Simulation summary

## Fe2O(SO4)2·7H2O (space group P-1)
r2SCAN+U+rVV10 shifted to the HSE06 gap results
photon energy at which the direct absorption coefficient reaches 1 μm⁻¹: 3.99 eV
theoretical absorption onset energy minus bandgap: 0.10 eV
photon energy at which the direct absorption coefficient reaches 10 μm⁻¹: 4.22 eV
α_direct at λ = 589 nm: 0.00 per μm
η_max of an ideal 0.5 μm thick solar cell (direct transitions only): 0.0 %

## AgTiO(PO4) (space group Pna21)
r2SCAN shifted to the HSE06 gap results
photon energy at which the direct absorption coefficient reaches 1 μm⁻¹: 4.22 eV
theoretical absorption onset energy minus bandgap: 0.06 eV
photon energy at which the direct absorption coefficient reaches 10 μm⁻¹: 4.31 eV
α_direct at λ = 589 nm: 0.00 per μm
η_max of an ideal 0.5 μm thick solar cell (direct transitions only): 0.0 %

## BaBiO2I (space group Cmcm)
r2SCAN shifted to the HSE06 gap+SOC results
photon energy at which the direct absorption coefficient reaches 1 μm⁻¹: 3.95 eV
theoretical absorption onset energy minus bandgap: 0.26 eV
photon energy at which the direct absorption coefficient reaches 10 μm⁻¹: 4.42 eV
α_direct at λ = 589 nm: 0.00 per μm
η_max of an ideal 0.5 μm thick solar cell (direct transitions only): 0.1 %

## Sr(AsF6)(BF4) (space group Pnma)
r2SCAN shifted to the HSE06 gap results
photon energy at which the direct absorption coefficient reaches 1 μm⁻¹: 8.69 eV
theoretical absorption onset energy minus bandgap: 0.67 eV
photon energy at which the direct absorption coefficient reaches 10 μm⁻¹: 9.20 eV
α_direct at λ = 589 nm: 0.00 per μm
η_max of an ideal 0.5 μm thick solar cell (direct transitions only): 0.0 %

## Na2SrMg(PO4)2 (space group C2/c)
r2SCAN shifted to the HSE06 gap results
photon energy at which the direct absorption coefficient reaches 1 μm⁻¹: 7.77 eV
theoretical absorption onset energy minus bandgap: 0.64 eV
photon energy at which the direct absorption coefficient reaches 10 μm⁻¹: 8.84 eV
α_direct at λ = 589 nm: 0.00 per μm
η_max of an ideal 0.5 μm thick solar cell (direct transitions only): 0.0 %

## RbUOCl4 (space group C2/m)
r2SCAN+rVV10 shifted to the HSE06 gap results
photon energy at which the direct absorption coefficient reaches 1 μm⁻¹: 5.14 eV
theoretical absorption onset energy minus bandgap: 1.34 eV
photon energy at which the direct absorption coefficient reaches 10 μm⁻¹: 5.36 eV
α_direct at λ = 589 nm: 0.00 per μm
η_max of an ideal 0.5 μm thick solar cell (direct transitions only): 0.0 %

## FeBAs2O6 (space group C2/c)
r2SCAN+U+rVV10 shifted to the HSE06 gap results
photon energy at which the direct absorption coefficient reaches 1 μm⁻¹: 3.26 eV
theoretical absorption onset energy minus bandgap: 0.09 eV
photon energy at which the direct absorption coefficient reaches 10 μm⁻¹: 4.11 eV
α_direct at λ = 589 nm: 0.00 per μm
η_max of an ideal 0.5 μm thick solar cell (direct transitions only): 2.3 %

## Ca3Fe2Hf2SiO12 (space group I41/acd)
r2SCAN+U shifted to the HSE06 gap results
photon energy at which the direct absorption coefficient reaches 1 μm⁻¹: 4.43 eV
theoretical absorption onset energy minus bandgap: 0.05 eV
photon energy at which the direct absorption coefficient reaches 10 μm⁻¹: 4.82 eV
α_direct at λ = 589 nm: 0.00 per μm
η_max of an ideal 0.5 μm thick solar cell (direct transitions only): 0.0 %

## ordered Cs0.5Rb0.125K0.375H (space group R-3m)
r2SCAN+rVV10 shifted to the HSE06 gap results
photon energy at which the direct absorption coefficient reaches 1 μm⁻¹: 3.51 eV
theoretical absorption onset energy minus bandgap: 0.10 eV
photon energy at which the direct absorption coefficient reaches 10 μm⁻¹: 4.01 eV
α_direct at λ = 589 nm: 0.00 per μm
η_max of an ideal 0.5 μm thick solar cell (direct transitions only): 1.3 %

## Ba4Sm4Zn3PtO15 (space group P63mc)
r2SCAN shifted to the HSE06 gap results
remark: 4f levels left out
photon energy at which the direct absorption coefficient reaches 1 μm⁻¹: 4.37 eV
theoretical absorption onset energy minus bandgap: 0.08 eV
photon energy at which the direct absorption coefficient reaches 10 μm⁻¹: 5.03 eV
α_direct at λ = 589 nm: 0.00 per μm
η_max of an ideal 0.5 μm thick solar cell (direct transitions only): 0.0 %

## Co3(AsO4)2 (space group P21/c)
r2SCAN+U shifted to the HSE06 gap results
photon energy at which the direct absorption coefficient reaches 1 μm⁻¹: 4.24 eV
theoretical absorption onset energy minus bandgap: 0.68 eV
photon energy at which the direct absorption coefficient reaches 10 μm⁻¹: 5.15 eV
α_direct at λ = 589 nm: 0.00 per μm
η_max of an ideal 0.5 μm thick solar cell (direct transitions only): 0.1 %

## YMgNpO6 (space group P-31c)
r2SCAN shifted to the HSE06 gap results
photon energy at which the direct absorption coefficient reaches 1 μm⁻¹: 3.06 eV
theoretical absorption onset energy minus bandgap: 0.13 eV
photon energy at which the direct absorption coefficient reaches 10 μm⁻¹: 4.13 eV
α_direct at λ = 589 nm: 0.00 per μm
η_max of an ideal 0.5 μm thick solar cell (direct transitions only): 3.6 %

## KVHSe2O7 (space group P21/m)
r2SCAN+U shifted to the HSE06 gap results
photon energy at which the direct absorption coefficient reaches 1 μm⁻¹: 5.09 eV
theoretical absorption onset energy minus bandgap: 1.39 eV
photon energy at which the direct absorption coefficient reaches 10 μm⁻¹: 5.37 eV
α_direct at λ = 589 nm: 0.00 per μm
η_max of an ideal 0.5 μm thick solar cell (direct transitions only): 0.0 %

## CaP6N12H4 (space group Cmce)
r2SCAN shifted to the HSE06 gap results
photon energy at which the direct absorption coefficient reaches 1 μm⁻¹: 5.83 eV
theoretical absorption onset energy minus bandgap: 0.16 eV
photon energy at which the direct absorption coefficient reaches 10 μm⁻¹: 6.86 eV
α_direct at λ = 589 nm: 0.00 per μm
η_max of an ideal 0.5 μm thick solar cell (direct transitions only): 0.0 %

## NH4CH2NS2 (space group Cc)
r2SCAN+rVV10 shifted to the HSE06 gap results
photon energy at which the direct absorption coefficient reaches 1 μm⁻¹: 3.93 eV
theoretical absorption onset energy minus bandgap: 0.20 eV
photon energy at which the direct absorption coefficient reaches 10 μm⁻¹: 4.19 eV
α_direct at λ = 589 nm: 0.00 per μm
η_max of an ideal 0.5 μm thick solar cell (direct transitions only): 0.1 %

## C8H16CoO12 (space group P-1)
r2SCAN+U+rVV10 shifted to the HSE06 gap results
photon energy at which the direct absorption coefficient reaches 1 μm⁻¹: 2.92 eV
theoretical absorption onset energy minus bandgap: 0.06 eV
photon energy at which the direct absorption coefficient reaches 10 μm⁻¹: 3.28 eV
α_direct at λ = 589 nm: 0.00 per μm
η_max of an ideal 0.5 μm thick solar cell (direct transitions only): 5.1 %

## MnZr4(PO4)6 (space group R-3)
r2SCAN+U shifted to the HSE06 gap results
photon energy at which the direct absorption coefficient reaches 1 μm⁻¹: 6.06 eV
theoretical absorption onset energy minus bandgap: 0.34 eV
photon energy at which the direct absorption coefficient reaches 10 μm⁻¹: 6.49 eV
α_direct at λ = 589 nm: 0.00 per μm
η_max of an ideal 0.5 μm thick solar cell (direct transitions only): 0.0 %

## KSrMnO4 (space group P212121)
r2SCAN+U shifted to the HSE06 gap results
photon energy at which the direct absorption coefficient reaches 1 μm⁻¹: 3.50 eV
theoretical absorption onset energy minus bandgap: 0.08 eV
photon energy at which the direct absorption coefficient reaches 10 μm⁻¹: 3.74 eV
α_direct at λ = 589 nm: 0.00 per μm
η_max of an ideal 0.5 μm thick solar cell (direct transitions only): 1.2 %

## BiVO4 (space group C2/c)
r2SCAN shifted to the HSE06 gap+SOC results
photon energy at which the direct absorption coefficient reaches 1 μm⁻¹: 4.22 eV
theoretical absorption onset energy minus bandgap: 0.04 eV
photon energy at which the direct absorption coefficient reaches 10 μm⁻¹: 4.44 eV
α_direct at λ = 589 nm: 0.00 per μm
η_max of an ideal 0.5 μm thick solar cell (direct transitions only): 0.0 %

## ScAl(BO3)2 (space group R-3)
r2SCAN shifted to the HSE06 gap results
photon energy at which the direct absorption coefficient reaches 1 μm⁻¹: 6.77 eV
theoretical absorption onset energy minus bandgap: 0.33 eV
photon energy at which the direct absorption coefficient reaches 10 μm⁻¹: 6.93 eV
α_direct at λ = 589 nm: 0.00 per μm
η_max of an ideal 0.5 μm thick solar cell (direct transitions only): 0.0 %

## Na3NdTm2Se6 (space group C2/m)
r2SCAN+rVV10 shifted to the HSE06 gap results
remark: 4f levels left out
photon energy at which the direct absorption coefficient reaches 1 μm⁻¹: 3.51 eV
theoretical absorption onset energy minus bandgap: 0.89 eV
photon energy at which the direct absorption coefficient reaches 10 μm⁻¹: 3.64 eV
α_direct at λ = 589 nm: 0.00 per μm
η_max of an ideal 0.5 μm thick solar cell (direct transitions only): 1.1 %

## Na2MgMn2O6 (space group R-3)
r2SCAN+U shifted to the HSE06 gap results
photon energy at which the direct absorption coefficient reaches 1 μm⁻¹: 4.04 eV
theoretical absorption onset energy minus bandgap: 0.19 eV
photon energy at which the direct absorption coefficient reaches 10 μm⁻¹: 4.06 eV
α_direct at λ = 589 nm: 0.00 per μm
η_max of an ideal 0.5 μm thick solar cell (direct transitions only): 0.0 %

## Zn4InGaO7 (space group P63/mmc)
r2SCAN shifted to the HSE06 gap results
photon energy at which the direct absorption coefficient reaches 1 μm⁻¹: 2.84 eV
theoretical absorption onset energy minus bandgap: 0.05 eV
photon energy at which the direct absorption coefficient reaches 10 μm⁻¹: 4.13 eV
α_direct at λ = 589 nm: 0.00 per μm
η_max of an ideal 0.5 μm thick solar cell (direct transitions only): 6.3 %

## C16H15N3O2 (space group Cc)
r2SCAN+rVV10 shifted to the HSE06 gap results
photon energy at which the direct absorption coefficient reaches 1 μm⁻¹: 3.69 eV
theoretical absorption onset energy minus bandgap: 0.15 eV
photon energy at which the direct absorption coefficient reaches 10 μm⁻¹: 3.95 eV
α_direct at λ = 589 nm: 0.00 per μm
η_max of an ideal 0.5 μm thick solar cell (direct transitions only): 0.7 %

## Am3CmZr4O14 (space group R-3m)
r2SCAN shifted to the HSE06 gap results
photon energy at which the direct absorption coefficient reaches 1 μm⁻¹: 3.20 eV
theoretical absorption onset energy minus bandgap: 0.09 eV
photon energy at which the direct absorption coefficient reaches 10 μm⁻¹: 3.27 eV
α_direct at λ = 589 nm: 0.00 per μm
η_max of an ideal 0.5 μm thick solar cell (direct transitions only): 2.7 %

## NaBaNpCl6 (space group P-31c)
r2SCAN+rVV10 shifted to the HSE06 gap results
photon energy at which the direct absorption coefficient reaches 1 μm⁻¹: 4.93 eV
theoretical absorption onset energy minus bandgap: 1.09 eV
photon energy at which the direct absorption coefficient reaches 10 μm⁻¹: 5.20 eV
α_direct at λ = 589 nm: 0.00 per μm
η_max of an ideal 0.5 μm thick solar cell (direct transitions only): 0.0 %

## C11H16N4O2S (space group P-1)
r2SCAN+rVV10 shifted to the HSE06 gap results
photon energy at which the direct absorption coefficient reaches 1 μm⁻¹: 4.12 eV
theoretical absorption onset energy minus bandgap: 0.00 eV
photon energy at which the direct absorption coefficient reaches 10 μm⁻¹: 4.15 eV
α_direct at λ = 589 nm: 0.00 per μm
η_max of an ideal 0.5 μm thick solar cell (direct transitions only): 0.0 %

## BaIn2Se4 (space group I422)
r2SCAN+rVV10 shifted to the HSE06 gap results
photon energy at which the direct absorption coefficient reaches 1 μm⁻¹: 2.92 eV
theoretical absorption onset energy minus bandgap: 0.05 eV
photon energy at which the direct absorption coefficient reaches 10 μm⁻¹: 3.39 eV
α_direct at λ = 589 nm: 0.00 per μm
η_max of an ideal 0.5 μm thick solar cell (direct transitions only): 5.5 %

## RbBeCmF6 (space group P21/m)
r2SCAN shifted to the HSE06 gap results
photon energy at which the direct absorption coefficient reaches 1 μm⁻¹: 7.67 eV
theoretical absorption onset energy minus bandgap: 0.12 eV
photon energy at which the direct absorption coefficient reaches 10 μm⁻¹: 9.34 eV
α_direct at λ = 589 nm: 0.00 per μm
η_max of an ideal 0.5 μm thick solar cell (direct transitions only): 0.0 %

## BiMgF5 (space group C2/c)
r2SCAN shifted to the HSE06 gap results
photon energy at which the direct absorption coefficient reaches 1 μm⁻¹: 6.67 eV
theoretical absorption onset energy minus bandgap: 0.20 eV
photon energy at which the direct absorption coefficient reaches 10 μm⁻¹: 6.83 eV
α_direct at λ = 589 nm: 0.00 per μm
η_max of an ideal 0.5 μm thick solar cell (direct transitions only): 0.0 %

## Cs2Sr(TeO3)2 (space group R-3m)
r2SCAN shifted to the HSE06 gap results
photon energy at which the direct absorption coefficient reaches 1 μm⁻¹: 4.96 eV
theoretical absorption onset energy minus bandgap: 0.12 eV
photon energy at which the direct absorption coefficient reaches 10 μm⁻¹: 4.99 eV
α_direct at λ = 589 nm: 0.00 per μm
η_max of an ideal 0.5 μm thick solar cell (direct transitions only): 0.0 %

## ordered Mg0.5Hg0.5SeO4 (space group C2/m)
r2SCAN shifted to the HSE06 gap results
photon energy at which the direct absorption coefficient reaches 1 μm⁻¹: 4.74 eV
theoretical absorption onset energy minus bandgap: 0.98 eV
photon energy at which the direct absorption coefficient reaches 10 μm⁻¹: 5.41 eV
α_direct at λ = 589 nm: 0.00 per μm
η_max of an ideal 0.5 μm thick solar cell (direct transitions only): 0.0 %